Computed values

ThCr2Ge2 [I4/mmm], (103) surface, ending in Cr over Ge by r²SCAN -> mean in-plane tensile surface stress 1.1 N/m
CuLi₂RbSe₂ [I4/mmm] by r2SCAN+rVV10 -> m_n* parallel to the (001) plane 0.44 m0, electron effective mass m_e* along the c direction 0.34 m0
PuRbF₄ [Pnma] by HSE -> calculated electronic band gap 3.69 eV
Ba₃Te₂O₉ [R3̄c] by r2SCAN+rVV10 -> compression modulus 77 GPa
Cu3PS4 [Pmn21] by r2SCAN+SOC (remark: The undoped crystal's own electrons and holes change the coefficient by 10 μV/K or more up to 10¹⁸ per cm³ at 900 K, and the second set's often at heavier doping and lower temperature too. Those values hang on the gap, and on giving electrons and holes the same relaxation time. r2SCAN usually makes a gap too narrow. HSE06 gives these bands a gap of 2.24 eV) -> ratio of electrical conductivity to relaxation time at 900 K without doping 0.0028 ×10¹⁸ per Ω m s
PtSi₂ [Cmce] by Meep, on r2SCAN -> ER of the wire-grid polarizer (WGP) at 365 nm 38.5 dB, transmission of the wire grid at 365 nm 64 %
ScZrCoZn [P4mm] by MACE-MPA-0 (machine-learned potential) (remark: without LO-TO splitting) -> ω_max(Γ) 177 cm^-1
YCa [P4/nmm] by r²SCAN -> E_f 0.07 eV per atom
MnBiSr₃O₆ [P2₁/c] by r2SCAN+U -> compression modulus 87 GPa
IrRuSrSe₆ [P312] by SevenNet-l3i5 (machine-learned potential) -> lowest zone-center optical phonon frequency (negative if imaginary) -41.20 cm^-1
Tl₂Cs₃I₂Br₅ [I4/mmm] by r2SCAN+rVV10 -> calculated electronic band gap 0.00 eV
Pb₂CdMgRb₄ [C2/m] by r²SCAN -> 6p-projected electron count per Pb site in the occupied bands 3.9, occupied Pb 6p band center relative to the valence band maximum -0.87 eV
GeCl₂ [C2/c] by r2SCAN+rVV10 shifted to the HSE06 gap -> E_onset (direct absorption, α = 1/μm) 3.53 eV, calculated absorption edge offset above E_g 0.57 eV, E_onset (direct absorption, α = 10/μm) 3.95 eV, direct optical absorption coefficient α at λ = 589 nm 0.00 per μm, ideal solar conversion efficiency of a 0.5 micron thick PV cell without phonon-assisted absorption 1.4 %
MnCaO₂ [Pmmn], temperature: 300 K by r2SCAN+U -> phonon frequency below which 50% of the heat is carried for a grain size of 100 nm 114 cm^-1, phonon frequency below which 90% of the heat is carried for a grain size of 100 nm 346 cm^-1
CoV(PO4)2 [P21/m] by r2SCAN+U -> electron density-of-states effective mass 9.5 m0, N_c at 300 K 7.4e+20 cm⁻³, energy distance to the next-lowest conduction band with the same spin orientation 0.25 eV, hole effective mass m_h* 4.3 m0, density-of-states mass m_d* for holes 4.2 m0, effective density of states for holes at T = 300 K 2.1e+20 cm⁻³
MgRb₂GeTe₄ [I4̄2m], +0.8% (100) biaxial strain by MACE-MPA-0 (machine-learned potential) -> atomic volume 38.2 Å3/atom
Ca2ZnSb2 [Cmc21] by r2SCAN+SOC (remark: The undoped crystal's own electrons and holes change the coefficient by 10 μV/K or more up to 10¹⁸ per cm³ at 600 K and up to 10¹⁹ at 900 K, and the second set's often at heavier doping and lower temperature too. Those values, of which some even have their sign reversed, hang on the gap, and on giving electrons and holes the same relaxation time. r2SCAN usually makes a gap too narrow. HSE06 gives these bands a gap of 0.49 eV) -> intrinsic Seebeck coefficient at 900 K with DOS scattering -36 μV/K
CrVNb₄C₂N₄ [Cm], +1.5% (100) biaxial strain by HSE -> calculated electronic band gap 0.00 eV
TmPtSb [F-43m] by r²SCAN -> 5p-projected electron count per Sb site in the occupied bands 3.6, occupied Sb 5p band center relative to the valence band maximum -3.72 eV
Pt₃Sr₅ [P4/ncc] by r²SCAN -> average QTAIM charge of Sr 1.25 e, average QTAIM charge of Pt -2.08 e
Al₂Ba₃GeSi [C2/m] by r²SCAN -> DOS near E_F (about ±0.4 eV) 0.416 states/eV per atom, E − E(Imm2 ordering) -0.235 meV/atom
SrIr3Cu2 [P6/mmm] by r²SCAN -> 5d-projected electron count per Ir site in the occupied bands 8.1, normalized first moment of the occupied Ir 5d projected density of states about E_F -2.70 eV, 3d-projected electron count per Cu site in the occupied bands 9.7, normalized first moment of the occupied Cu 3d projected density of states about E_F -3.03 eV
La2MgIr2 [Immm] by r²SCAN -> compression modulus 93 GPa
VNiSe₂ [P2₁/m] by r²SCAN -> 3d-projected electron count per Ni site in the occupied bands 8.8, normalized first moment of the occupied Ni 3d projected density of states about E_F -2.06 eV, 3d-projected electron count per V site in the occupied bands 3.8, normalized first moment of the occupied V 3d projected density of states about E_F -1.89 eV, 4p-projected electron count per Se site in the occupied bands 4.6, normalized first moment of the occupied Se 4p projected density of states about E_F -3.96 eV